crystal, space group, method, result
LiB₆ (lithium hexaboride), Fm3̄m, PBE, cell volume (56 atoms) 439.0 Å³
Co2 Fe1 Ge1, P4/mmm, PBEsol, unit-cell volume 45.23 Å³; number of formula units Z 1; volume per atom 11.31 Å³